First-principles data

Q: What does MACE-MPA-0 (machine-learned potential) give for NbZrGeO6 (No. 156)?
A: The unit cell volume is 105.4 Å³ and the number of atoms in the cell is 9.

Task: estimate the r2SCAN result for BaZnGeSe4 (No. 40).
Answer: conventional cell volume 821.2 Å³, number of formula units Z 4 and volume per atom 29.33 Å³